Calculated properties

InAl2PAs2 (space group Imm2, No. 44) | GFN1-xTB (tight binding) | volume of the unit cell 274.2 Å³ | number of atoms in the cell 12 | volume per atom 22.85 Å³
NaBa3S3Br (space group R3m, No. 160) | vdW-DF-cx | volume of the unit cell (hexagonal axes) 795.4 Å³ | number of formula units Z 3
Ba4Zn2BiAsSb2 (space group Pm, No. 6) | PBEsol | volume of the unit cell 334.5 Å³ | number of formula units Z 1
TiMo2 (space group Cmmm, No. 65) | PET-OMat-S (machine-learned potential) | volume of the unit cell 189.2 Å³ | number of atoms in the cell 12
Cu8Ti2Pt (space group C2/m, No. 12) | r2SCAN | volume of the unit cell 281.1 Å³ | number of atoms in the cell 22
Zr5Bi3Sb (space group P6_3/mcm, No. 193) | LAK | volume of the unit cell 442.0 Å³ | number of atoms in the cell 18 | volume per atom 24.56 Å³
CrSi2 (chromium disilicide) (space group I4/mmm, No. 139) | PBEsol | volume of the unit cell 69.66 Å³ | number of atoms in the cell 6
HfZrB2 (space group P4/mmm, No. 123) | PBE | volume of the unit cell 57.73 Å³ | number of formula units Z 1
FrCs3Br4 (space group Cmmm) | r2SCAN+D3(BJ)+SOC | volume of the unit cell 776.1 Å³ | number of formula units Z 2 | volume per atom 48.51 Å³
Ba2Sr3Ag4 (space group P2_1/c, No. 14) | r2SCAN | volume of the unit cell 639.9 Å³ | number of atoms in the cell 18
RuRh (space group P-6m2) | PET-MAD-S 1.6 (machine-learned potential) | volume of the unit cell (Z = 1) 27.17 Å³ | volume per atom 13.59 Å³
LuPtAl (space group Pnma, No. 62) | PBEsol | volume of the unit cell (Z = 4) 221.0 Å³
NaCu3O2 (space group R-3m, No. 166) | PBE+U | volume of the unit cell (hexagonal axes, Z = 3) 280.8 Å³
BiInO3 (space group R-3) | MACE-MPA-0 (machine-learned potential) | volume of the unit cell (hexagonal axes, 30 atoms) 451.8 Å³ | volume per atom 15.06 Å³
NaKInGaF6 (space group F-43m, No. 216) | LDA | volume of the unit cell 537.5 Å³ | number of atoms in the cell 40
Ag3BiO4 (space group P-43m, No. 215) | r2SCAN | volume of the unit cell (Z = 1) 138.4 Å³